DFT results

Calculations on Ag$_5$PTe$_6$ (space group C2/m, monoclinic) with r2SCAN+rVV10 yield an electronic density of states at the Fermi level N(E$_F$) of 0.48 per eV per atom.

Calculations on ordered Sn$_{0.5}$Ge$_{0.5}$Sb (space group R$\bar{3}$m, rhombohedral) with r2SCAN+rVV10 yield an electronic density of states at the Fermi level N(E$_F$) of 0.43 per eV per atom.

Calculations on CaY$_2$Ag$_2$ (space group P4/mbm, tetragonal) with r2SCAN yield an electronic density of states at the Fermi level N(E$_F$) of 1.07 per eV per atom.

With r2SCAN, we obtain for Sr4Pt3Zn (space group Pmm2) an electronic density of states at the Fermi level N(E$_F$) of 0.42 per eV per atom.

With r2SCAN, we obtain for BaPdSi$_2$ (space group Pmmn, orthorhombic) an electronic density of states at the Fermi level N(E$_F$) of 0.34 per eV per atom.

Calculations on Rh$_3$PtB$_2$ (space group Pm, monoclinic) with r2SCAN yield an electronic density of states at the Fermi level N(E$_F$) of 0.61 per eV per atom.

Calculations on Rh3Pt2B2 (space group C2/m) with r2SCAN yield an electronic density of states at the Fermi level N(E$_F$) of 0.85 per eV per atom.

With r2SCAN, we obtain for IrPdZn$_6$ (space group Pmm2, orthorhombic) an electronic density of states at the Fermi level N(E$_F$) of 0.29 per eV per atom.

Calculations on La$_3$MnGa$_3$ (space group C2/m, monoclinic) with r2SCAN yield an electronic density of states at the Fermi level N(E$_F$) of 0.66 per eV per atom.

Calculations on ZrFeAl (space group Imma, orthorhombic) with r2SCAN yield an electronic density of states at the Fermi level N(E$_F$) of 0.55 per eV per atom.

Calculations on La$_2$Y$_4$Sn$_3$O$_2$ (space group I4/mmm, tetragonal) with r2SCAN yield an electronic density of states at the Fermi level N(E$_F$) of 0.44 per eV per atom.

With r2SCAN, we obtain for Mg$_2$PdPt (space group Cmmm, orthorhombic) an electronic density of states at the Fermi level N(E$_F$) of 0.20 per eV per atom.

With r2SCAN, we obtain for Zr2RhPt (space group Amm2) an electronic density of states at the Fermi level N(E$_F$) of 0.73 per eV per atom.

Calculations on Y2CoPt4Ge3 (space group P-4m2) with r2SCAN yield an electronic density of states at the Fermi level N(E$_F$) of 0.53 per eV per atom.

With r2SCAN+rVV10, we obtain for BaSb$_2$As (space group C2/m, monoclinic) an electronic density of states at the Fermi level N(E$_F$) of 0.14 per eV per atom.

Calculations on HfTi$_2$Fe$_4$As$_4$ (space group Pm, monoclinic) with r2SCAN yield an electronic density of states at the Fermi level N(E$_F$) of 0.40 per eV per atom.

Calculations on Fe$_2$TiSn (space group P4/mmm, tetragonal) with r2SCAN yield an electronic density of states at the Fermi level N(E$_F$) of 0.54 per eV per atom.

Calculations on FeNi$_2$Rh (space group I4/mmm, tetragonal) with r2SCAN yield an electronic density of states at the Fermi level N(E$_F$) of 0.38 per eV per atom.

Calculations on Ca$_2$Pt$_4$Zn$_3$In (space group P$\bar{4}$m2, tetragonal) with r2SCAN yield an electronic density of states at the Fermi level N(E$_F$) of 0.33 per eV per atom.

With r2SCAN, we obtain for Y$_3$Al (space group Pmmn, orthorhombic) an electronic density of states at the Fermi level N(E$_F$) of 0.92 per eV per atom.

Calculations on CaCu$_2$Au$_{10}$ (space group Fmmm, orthorhombic) with r2SCAN yield an electronic density of states at the Fermi level N(E$_F$) of 0.27 per eV per atom.

With r2SCAN, we obtain for MoRh$_4$Pt$_4$ (space group I4/mmm, tetragonal) an electronic density of states at the Fermi level N(E$_F$) of 0.93 per eV per atom.

With r2SCAN, we obtain for MgRh$_2$Sb (space group Fm$\bar{3}$m, cubic) an electronic density of states at the Fermi level N(E$_F$) of 0.54 per eV per atom.

With r2SCAN, we obtain for Ti$_4$CoNiP$_2$ (space group Pm, monoclinic) an electronic density of states at the Fermi level N(E$_F$) of 0.61 per eV per atom.